First-principles data

At the HSE06+D3 level, TiZnSb2 in I-42d shows a unit cell volume (Z = 4) of 452.2 Å³.
At the DFT (PBEsol) level, GaAl4N5 in Imm2 shows a unit cell volume of 213.2 Å³ and a number of formula units Z of 2.
According to TM, SbGa2Al2N5 in R3m has a unit cell volume (hexagonal axes) of 356.2 Å³ and a number of atoms in the cell of 30.
At the DFT (r2SCAN) level, Mg8Ag in Cmcm shows a unit cell volume of 765.0 Å³, a number of atoms in the cell of 36 and a volume per atom of 21.25 Å³.
According to hybrid DFT (HSE06), Bi2Mn2S5 in R-3m has a unit cell volume (hexagonal axes) of 728.7 Å³ and a number of atoms in the cell of 27.
At the r2SCAN+rVV10 level, W2TiMoTe8 in P-6m2 shows a unit cell volume of 314.5 Å³ and a number of formula units Z of 1.
At the r2SCANh level, Ca6Sn5Si7O30 in P-1 shows a unit cell volume of 564.5 Å³ and a number of formula units Z of 1.
According to PET-MAD-S 1.6 (machine-learned potential), Ir3Pd5 in Cmmm has a unit cell volume of 232.9 Å³ and a number of formula units Z of 2.
According to r2SCAN+D3(BJ), ordered In0.625Ga0.375Te0.5Se0.5 in P3m1 has a unit cell volume of 490.7 Å³ and a number of atoms in the cell of 16.
According to DFT (r2SCAN), RbSb(SO4)2 in R32 has a unit cell volume (hexagonal axes) of 554.4 Å³, a number of formula units Z of 3 and a volume per atom of 15.40 Å³.
At the PET-OMat-S (machine-learned potential) level, AuCu2 in Fd-3m shows a unit cell volume (Z = 8) of 331.6 Å³.
At the HSE06+D3 level, YSc15In16S48 in P1 shows a unit cell volume of 1798 Å³, a number of formula units Z of 1 and a volume per atom of 22.48 Å³.